Formula & Space group & Case & Functional & Remark & Result & experiment \\
\hline
TiZrSnC & P6$_{3}$mc & - & TPSS & - & calculated E$_{g}$ 0.00 eV & - \\
Fe$_{2}$Pt$_{3}$(100) slab & Fdd2 & film thickness 4.6 Å & r2SCAN & - & specific surface energy 1.61 J m-2 & - \\
In8Bi3P5 & C2 & - & PET-OMat-S (machine-learned potential) & - & highest phonon frequency at q = 0 for the cell used in the calculation 296.8 1/cm & - \\
AgSbTe & C2/m & - & r2SCAN+rVV10 & - & average Bader charge of Ag 0.12 e; average Bader charge of Sb 0.17 e; average Bader charge of Te -0.28 e & - \\
BiRuO$_{4}$ & C2/c & - & r2SCAN & - & elastic constant C$_{44}$ 111 GPa; elastic constant C$_{55}$ 74.9 GPa; elastic constant C$_{66}$ 49.8 GPa; elastic constant C$_{15}$ -26.0 GPa; elastic constant C$_{25}$ -7.2 GPa; elastic constant C$_{35}$ -58.9 GPa & - \\
Sc$_{3}$BrCl$_{7}$ & Cm & - & HSE06 & - & calculated band gap in one spin channel 4.80 eV & - \\
AgPtO$_{2}$ & P2/m & Cl atom occupying an O lattice site ($\mathrm{Cl_{O}}$), Wyckoff position 2n (0.41, 0.5, 0.77), in equilibrium with the host's decomposition products & r2SCAN with HSE06 band edges & - & defect formation energy at the valence band maximum (q = +1) 1.27 eV; defect formation energy at the valence band maximum (q = 0) 2.89 eV; defect formation energy at the valence band maximum (q = -1) 4.57 eV & - \\
CuZnAs & P6$_{3}$mc & - & r2SCAN & - & calculated E$_{g}$ 0.00 eV & - \\
tetragonal ZnSnAs$_{2}$(110) with an orthorhombic Bi$_{2}$Al$_{4}$O$_{9}$(100) overlayer & - & - & r2SCAN+rVV10 with HSE06 band edges & - & valence band offset E$_{v}$(film) − E$_{v}$(substrate) -2.48 eV; conduction band offset E$_{c}$(film) − E$_{c}$(substrate) 0.732 eV & - \\
NbMnPtAl & F-43m & - & OFR2 & - & heat of formation -0.41 eV/atom & - \\
Zr$_{3}$Al & Pm-3n & - & r2SCAN & - & μ$_{0M}$ 0.052 T; spin polarisation at the Fermi level 36 % & - \\
PtLi$_{7}$ & Fm-3m & ε$_{biax}$ = +3% in the (001) plane & LDA & - & volume 14.7 Å^3/atom & - \\
NaLi$_{2}$LaBr$_{6}$ & R3 & - & r2SCAN+rVV10 & - & energy above hull (E$_{hull}$) 53 meV per atom; atomization energy per atom 3.67 eV/atom; density 3.88 g/cc & - \\
GaAs0.9375P0.0625/AlAs on GaAs0.9375P0.0625(001) & - & - & HSE06 + spin-orbit coupling & - & conduction band offset E$_{c}$(second layer) − E$_{c}$(first layer) 0.016 eV; valence band offset E$_{v}$(first layer) − E$_{v}$(second layer) 0.551 eV; calculated band gap of the first layer 1.385 eV; calculated band gap of the second layer 1.952 eV & - \\
MgCd$_{2}$ZnO$_{4}$ & Imma & - & HSE06 & - & heat of formation -1.52 eV/atom & - \\
TaCrB4 & P6/mmm & - & r2SCAN & - & Ta 5d PDOS at E$_{F}$ (states/eV/Ta atom) 0.33; Cr 3d PDOS at E$_{F}$ (states/eV/Cr atom) 0.59; B 2p PDOS at E$_{F}$ (states/eV/B atom) 0.060 & - \\
BeSe & R3m & - & HSE06+D3 & - & calculated E$_{g}$ (direct) 5.10 eV; calculated energy gap including spin-orbit interaction 3.56 eV; density 4.46 g/cc; energy above the lowest-energy combination of other phases -927 meV per atom & BeSe (adamantine, F-43m): band gap 4.3 eV (300 K); BeSe (sphalerite, F-43m): density 4.315 g/cm³; BeSe (zincblende, F-43m): smallest direct gap 5.5 eV (direct gap at zone centre) \\
Sc$_{5}$In$_{2}$O$_{2}$ & Imma & - & r2SCAN & with most of the surface rearranged & elongation of the Wulff shape 1.04; flatness of the equilibrium crystal shape 1.017; dominant facet family's share of the equilibrium crystal shape (ECS) area 46 %; area-averaged γ of the equilibrium crystal shape (ECS) 1.06 J m-2; formation energy of a 5 nm nanoparticle -1.526 eV/atom; Wulff crystal sphericity 0.94 & - \\
SrZnOS & P6$_{3}$mc & - & r2SCAN & - & vibrational Helmholtz free energy at 50 K 42 meV per atom; vibrational Helmholtz free energy at 100 K 39 meV per atom; vibrational Helmholtz free energy at 200 K 23 meV per atom; vibrational Helmholtz free energy at 298 K -2 meV per atom; vibrational Helmholtz free energy at 600 K -121 meV per atom; vibrational Helmholtz free energy at 1000 K -336 meV per atom & - \\
Cu$_{3}$TiO$_{4}$ & C2/m & - & r2SCAN+U and HSE06 & - & centre of the most intense infrared absorption band 249 1/cm; highest infrared intensity among the vibrational modes 2667 km/mol; total IR intensity 7176 km/mol & - \\
Ta$_{3}$TiV$_{4}$Si$_{4}$ & I4mm & - & r2SCAN & - & DOS within ~0.4 eV of E$_{F}$ 0.486 states/eV per atom & - \\
TiMoSb$_{4}$ & Cm & - & r2SCAN & - & total DOS at the Fermi energy calculated with SOC 0.13 per eV per atom & - \\
Cd$_{2}$SnSiN$_{4}$ & Pmn2$_{1}$ & - & r2SCAN & - & high-frequency dielectric constant ε$_{∞}$ (r2SCAN) 6.39 & - \\
HgSn$_{2}$As$_{2}$ & R-3m & - & r2SCAN+rVV10 & - & 5d-projected electron count per Hg site in the occupied bands 9.9; occupied Hg 5d band center relative to the Fermi level -7.14 eV; 5s-projected electron count per Sn site in the occupied bands 1.5; occupied Sn 5s band center relative to the Fermi level -7.02 eV; 5p-projected electron count per Sn site in the occupied bands 2.5; occupied Sn 5p band center relative to the Fermi level -3.43 eV & - \\
Mg2Al2S5 & P-3m1 & - & the study of doping limits (r2SCAN+rVV10, against HSE06's band edges) & - & n-type doping limit below the CBM 0.75 eV; p-type dopability limit above the valence band edge 0.93 eV & - \\
Rb$_{3}$Ac$_{3}$PuO$_{8}$ & R-3m & - & r2SCAN & - & μ$_{0M}$ 0.14 T & - \\
CuBSe$_{2}$ & C2/m & temperature: 600 K & r2SCAN & - & median free path of the heat carriers 2.7 nm; median heat-carrier speed 1.9 km/s; median lifetime of the phonons responsible for heat conduction 1.5 ps & - \\
W$_{3}$Mo$_{4}$Cr & P4/mmm & - & r2SCAN & - & electronic DOS at the Fermi energy 0.53 per eV per atom & - \\
CdZn$_{4}$Se$_{4}$S & Imm2 & - & HSE06 & - & calculated E$_{g}$ 2.30 eV & - \\
Ni$_{2}$SnSb & P-6m2 & - & r2SCAN & - & lightness (L*) 77; CIELAB a* 1; CIELAB b* 7; CIELAB chroma C* 7 & - \\
Zr$_{2}$GeSiSe$_{2}$ & P-4m2 & - & r2SCAN & - & reflection dip wavelength λ$_{dip}$ 670 nm; R at the reflectance dip 41 % & - \\
CrMnCoGa & F-43m & - & r2SCAN & - & Bader volume averaged over Cr sites 11.9 Å3; Bader volume averaged over Mn sites 12.0 Å3; Bader volume averaged over Co sites 13.4 Å3; Bader volume averaged over Ga sites 14.1 Å3 & - \\